DFT results

When CeIr₂B₂C in #139 is calculated with r2SCAN meta-GGA, the formation energy is -0.69 eV/atom.
We ran r2SCAN meta-GGA on PdCu₁₂Au₃ in #123 and found that its formation energy is -0.06 eV/atom.
When AgVS₂ in #187 is calculated with r2SCAN meta-GGA, the formation energy is -0.81 eV/atom.
We ran r²SCAN+rVV10 on La₄YS₄ in #87 and found that its formation energy is -2.11 eV/atom.
When NbRuRhAl in #99 is calculated with r2SCAN meta-GGA, the formation energy is -0.69 eV/atom.
We ran r²SCAN+U on Ba4FeRuO8 in Cmmm and found that its formation energy is -2.48 eV/atom.
We ran HSE06 hybrid DFT on perovskite LaWN₃ and found that its formation energy is -1.03 eV/atom.
We ran r2SCAN meta-GGA on ScMg₂Bi in #123 and found that its formation energy is -0.28 eV/atom.
We ran r²SCAN+SOC on Cu2CdSnSTe3 in Cm (remark: doubtful: it includes the strain energy of another functional's geometry) and found that its formation energy is -0.32 eV/atom.
When a random mixed crystal of Sr₃VRuO₇ in #139 is calculated with r²SCAN+U, the formation energy is -2.65 eV/atom.
When Si₁₅AsF₆₄ in #215 is calculated with rev-vdW-DF2, the formation energy is -3.10 eV/atom.
When Mo₂N₃ in #164 is calculated with r²SCAN+rVV10, the formation energy is -0.45 eV/atom.
When Co7Ag in Fm-3m is calculated with HSE06 hybrid DFT, the formation energy is 0.00 eV/atom.
When Ca2LaUO6 in Pc is calculated with r²SCAN+U, the formation energy is -3.57 eV/atom.
We ran DFT-LDA on rock-salt ScN and found that its formation energy is -2.30 eV/atom. When it is measured, the formation enthalpy is -75 kcal/mol (298 K).
When Cd2Pb2SeTe3 in R3m is calculated with DFT-LDA, the formation energy is -0.25 eV/atom.
When Ag₂PtBr₆ in #148 is calculated with r²SCAN+rVV10, the formation energy is -0.41 eV/atom. Measurements on Ag2PtBr6 (phase not stated) find a formation enthalpy of -398 kJ/mol, or -0.458 eV/atom (single crystal, 298 K).
We ran SevenNet-0 (machine-learned potential) on HfIr₅Al₄ in #123 and found that its formation energy is -0.96 eV/atom.
We ran HSE06 hybrid DFT on SnZrI₅Cl in #1 and found that its formation energy is -1.04 eV/atom.
When a random mixed crystal of MgSiP₁.₅As₀.₅ in #122 is calculated with r2SCAN meta-GGA, the formation energy is -0.50 eV/atom.
We ran r2SCAN meta-GGA on LiIn₂BiI₆ in #146 and found that its formation energy is -0.81 eV/atom.
When Ba₂InO₃Cl in #129 is calculated with r²SCAN+rVV10, the formation energy is -2.66 eV/atom.
We ran r²SCAN+rVV10 on Pd₃BiSbTe₂ in #156 and found that its formation energy is -0.36 eV/atom.
When Ni₂Si₃ in #164 is calculated with r2SCAN meta-GGA, the formation energy is -0.20 eV/atom.